crystal & space group & theory & result \\
\hline
Y$_2$Hf$_3$Ge$_4$ & P4$_1$2$_1$2 & r2SCAN meta-GGA & n(Ge 4p) per atom summed over filled states 3.0; occupied Ge 4p band center relative to the Fermi level -2.82 eV \\
Zr5Au4In & P4/mmm & r2SCAN meta-GGA & n(In 5p) per atom summed over filled states 2.3; occupied In 5p band center relative to the Fermi level -2.77 eV \\
Ni$_2$Pt$_6$Al & C2/m & r2SCAN meta-GGA & n(Ni 3d) per atom summed over filled states 8.7; occupied Ni 3d band center relative to the Fermi level -2.13 eV; n(Pt 5d) per atom summed over filled states 9.0; occupied Pt 5d band center relative to the Fermi level -3.61 eV; n(Al 3p) per atom summed over filled states 2.3; occupied Al 3p band center relative to the Fermi level -4.80 eV \\
Rb2(N3)I & P4/mbm & r2SCAN+rVV10 & n(Rb 4p) per atom summed over filled states 6.0; centroid of the occupied Rb 4p PDOS (E$_{VBM}$ = 0) -9.70 eV; n(N 2p) per atom summed over filled states 3.3; centroid of the occupied N 2p PDOS (E$_{VBM}$ = 0) -3.94 eV; n(I 5p) per atom summed over filled states 5.7; centroid of the occupied I 5p PDOS (E$_{VBM}$ = 0) -0.84 eV \\